Simulation summary

Mn<sub>2</sub>NBr (R-3m) by PBEsol (remark: not the ground state) -> conventional cell volume (hexagonal axes) 152.4 Å³, number of atoms in the cell 12, volume per atom 12.70 Å³
body-centered tetragonal tin (I4/mmm) by r2SCAN -> unit cell volume 53.84 Å³, number of atoms in the cell 2, volume per atom 26.92 Å³
WMo<sub>3</sub>SSe<sub>7</sub> (Cm) by r²SCAN+D3(BJ) -> conventional cell volume 484.2 Å³, number of formula units Z 2
AlIn<sub>5</sub>PAs<sub>5</sub> (Pm) by MACE-MPA-0 (machine-learned potential) -> volume of the conventional unit cell 335.0 Å³, number of atoms in the cell 12
orthorhombic nickel germanide by SevenNet-l3i5 (machine-learned potential) -> volume of the conventional unit cell 108.7 Å³, number of atoms in the cell 8, volume per atom 13.59 Å³
In<sub>3</sub>AlSbP<sub>3</sub> (Pmm2) by PBEsol -> unit cell volume (8 atoms) 209.1 Å³
Ni<sub>3</sub>AuSn<sub>2</sub> (P6/mmm) by N12 -> unit-cell volume (Z = 1) 98.20 Å³, volume per atom 16.37 Å³
Ti<sub>3</sub>Nb<sub>2</sub>Ru<sub>5</sub> (P2/m) by BLYP -> unit cell volume (Z = 1) 158.2 Å³
Hf<sub>2</sub>TiN<sub>3</sub> (I4/mmm) by PBE -> unit-cell volume (12 atoms) 133.4 Å³, volume per atom 11.12 Å³
CrCo<sub>3</sub> (I4/mmm) by SevenNet-0 (machine-learned potential) -> cell volume (Z = 2) 85.71 Å³, volume per atom 10.71 Å³
Y3GeTaCl5 (I-4m2) by r²SCAN+rVV10 -> unit cell volume (Z = 2) 461.0 Å³, volume per atom 23.05 Å³
Be<sub>2</sub>GaPN<sub>4</sub> (I-4) by r2SCAN -> unit cell volume (Z = 2) 137.9 Å³
Ba2CaNbO6 (C2/m) by r2SCAN -> unit cell volume (20 atoms) 307.3 Å³
Fe<sub>9</sub>Co<sub>4</sub>Zn<sub>12</sub> (I4/mmm) by r2SCAN -> unit cell volume 631.0 Å³, number of atoms in the cell 50
strontium orthosilicate (I4/mmm) by r2SCAN -> unit cell volume 168.0 Å³, number of formula units Z 2
Li<sub>4</sub>PdCdIn<sub>2</sub> (R3m) by PET-OMAD-S (machine-learned potential) -> volume of the conventional unit cell (hexagonal axes) 408.2 Å³, number of atoms in the cell 24, volume per atom 17.01 Å³
RaPb<sub>2</sub>O<sub>2</sub>Te (P2<sub>1</sub>/m) by r²SCAN+rVV10 -> unit cell volume 327.6 Å³, number of atoms in the cell 12
YNiGe<sub>3</sub> (Cmmm) by r2SCAN -> conventional cell volume 357.2 Å³, number of atoms in the cell 20
AgHS (P2<sub>1</sub>3) by r2SCAN -> unit cell volume 255.7 Å³, number of formula units Z 4
fct CoPt by EAM (force field) -> unit cell volume (2 atoms) 25.76 Å³, volume per atom 12.88 Å³
Nb<sub>8</sub>Ni<sub>3</sub>Ru (C2/m) by HSE06 -> unit cell volume (Z = 2) 374.0 Å³
CaO<sub>3</sub> (Aea2) by PBEsol -> cell volume V 191.5 Å³, number of formula units Z 4
Rb<sub>2</sub>HfFBr<sub>5</sub> (I4mm) by r²SCAN+D3(BJ) -> unit cell volume 578.7 Å³, number of formula units Z 2
CsRb4I2Cl3 (Immm) by r²SCAN+D3(BJ)-ATM -> unit-cell volume 847.2 Å³, number of formula units Z 2